Simulation summary

- tetragonal intermetallic Zr2Pd2InBi in I-42d, absolute temperature 300 K: r2SCAN lattice heat conductivity 7.6 W/(m·K), lattice thermal conductivity κ_pure of isotopically pure material 7.7 W/(m·K), phonon thermal conductivity κ_ph in grains of size 100 nm 3.7 W/(m·K), thermal diffusivity due to phonons 4.2 mm²/s, C_V per unit volume 1.80 MJ/(m³ K), heat-capacity-weighted anharmonic phonon linewidth as a percentage of frequency 0.63
- orthorhombic BaYAgTe2Se in Cmcm, absolute temperature 600 K: r2SCAN+rVV10 κ_L,a 1.2 W/(m·K), b-direction phonon thermal conductivity k_ph 0.72 W/(m·K), κ_L,c 0.91 W/(m·K)
- tetragonal intermetallic Ta2NiRuSn2 in I-42d, absolute temperature 600 K: r2SCAN lattice heat conductivity 6.2 W/(m·K), lattice thermal conductivity κ_pure of isotopically pure material 6.3 W/(m·K), phonon thermal conductivity κ_ph in grains of size 100 nm 4.1 W/(m·K), thermal diffusivity due to phonons 2.8 mm²/s, C_V per unit volume 2.19 MJ/(m³ K), heat-capacity-weighted anharmonic phonon linewidth as a percentage of frequency 1.4
- Y2TeO6 in P212121, at 600 K: r2SCAN κ_L,a 2.5 W/(m·K), b-direction phonon thermal conductivity k_ph 2.3 W/(m·K), κ_L,c 2.3 W/(m·K)
- tetragonal SrAg2O4 (strontium silver oxide) in I4_1/a, absolute temperature 300 K: r2SCAN κ_L,a 13 W/(m·K), b-direction phonon thermal conductivity k_ph 13 W/(m·K), κ_L,c 16 W/(m·K)
- triclinic Cu2PO4 in P-1, absolute temperature 300 K: r2SCAN lattice heat conductivity 1.6 W/(m·K), lattice thermal conductivity κ_pure of isotopically pure material 1.6 W/(m·K), phonon thermal conductivity κ_ph in grains of size 100 nm 1.4 W/(m·K), thermal diffusivity due to phonons 0.63 mm²/s, C_V per unit volume 2.51 MJ/(m³ K)
- rhombohedral Na3VO3S in R3c, absolute temperature 300 K: r2SCAN lattice heat conductivity 1.2 W/(m·K), lattice thermal conductivity κ_pure of isotopically pure material 1.2 W/(m·K), phonon thermal conductivity κ_ph in grains of size 100 nm 1.1 W/(m·K), thermal diffusivity due to phonons 0.56 mm²/s, C_V per unit volume 2.15 MJ/(m³ K), heat-capacity-weighted anharmonic phonon linewidth as a percentage of frequency 6.4
- Sr4FeRuO8 in Cmmm, at 300 K: r2SCAN+U κ_L,a 4.2 W/(m·K), b-direction phonon thermal conductivity k_ph 3.9 W/(m·K), κ_L,c 4.2 W/(m·K)
- orthorhombic BaAu2GeS4 in C222_1, absolute temperature 300 K: r2SCAN κ_L,a 1.8 W/(m·K), b-direction phonon thermal conductivity k_ph 0.66 W/(m·K), κ_L,c 0.57 W/(m·K)
- hexagonal SrGaSbO in P6_3mc, absolute temperature 300 K: r2SCAN lattice heat conductivity 6.8 W/(m·K), lattice thermal conductivity κ_pure of isotopically pure material 6.8 W/(m·K), phonon thermal conductivity κ_ph in grains of size 100 nm 4.3 W/(m·K), thermal diffusivity due to phonons 4.3 mm²/s, C_V per unit volume 1.59 MJ/(m³ K), heat-capacity-weighted anharmonic phonon linewidth as a percentage of frequency 1.4
- rhombohedral TlHoSe2 (thallium holmium selenide) in R-3m, absolute temperature 300 K: r2SCAN+rVV10 lattice heat conductivity 1.6 W/(m·K), lattice thermal conductivity κ_pure of isotopically pure material 1.6 W/(m·K), phonon thermal conductivity κ_ph in grains of size 100 nm 1.2 W/(m·K), thermal diffusivity due to phonons 1.1 mm²/s, C_V per unit volume 1.44 MJ/(m³ K), heat-capacity-weighted anharmonic phonon linewidth as a percentage of frequency 2.5
- alpha-magnesium sulphate, absolute temperature 600 K: r2SCAN κ_L,a 6.0 W/(m·K), b-direction phonon thermal conductivity k_ph 3.9 W/(m·K), κ_L,c 3.5 W/(m·K)